Crystal	Space group	Functional	Result
ZrNiCuIn	F-43m	DFT (PBEsol)	volume of the conventional unit cell (Z = 4) 247.9 Å³; volume per atom 15.49 Å³
AuK2H	R-3m	MS1	volume of the conventional unit cell (hexagonal axes, 12 atoms) 370.8 Å³
niobium pentoxide	C2/m	MACE-MPA-0 (machine-learned potential)	volume of the conventional unit cell 269.1 Å³; number of atoms in the cell 14; volume per atom 19.22 Å³
Al2Ga5P4As3	R3m	DFT (PBEsol)	volume of the conventional unit cell (hexagonal axes, Z = 3) 892.6 Å³
Zr5TiN6	C2/m	DFT (PBEsol)	volume of the conventional unit cell (Z = 2) 273.8 Å³
NiSr2H4	I4/mmm	vdW-DF-cx	volume of the conventional unit cell (14 atoms) 192.8 Å³
ordered Cd0.5Zn0.5Te	R3m	AM05	volume of the conventional unit cell (hexagonal axes) 376.0 Å³; number of atoms in the cell 12
ZrS2	P42/nmc	PBE+D3(BJ)	volume of the conventional unit cell 120.8 Å³; number of atoms in the cell 6
Co6Mn11Y2C3	R-3m	DFT (PBE)	volume of the conventional unit cell (hexagonal axes) 782.8 Å³; number of atoms in the cell 66
yttrium tantalate	Cmc2_1	SevenNet-l3i5 (machine-learned potential)	volume of the conventional unit cell (24 atoms) 327.4 Å³
HgGdRbSe3	Cmcm	r2SCAN+rVV10	volume of the conventional unit cell 709.7 Å³; number of formula units Z 4
La2Sr2O2Te3	C2/m	HISS	volume of the conventional unit cell (Z = 2) 535.9 Å³; volume per atom 29.77 Å³